According to DFT (r2SCAN), Cs2Sc9Te12 (P-31m) has a cell volume (Z = 1) of 739.7 Å³.
According to SevenNet-0 (machine-learned potential), Mn2PdZn (P4/mmm) has a cell volume of 59.67 Å³ and a number of atoms in the cell of 4.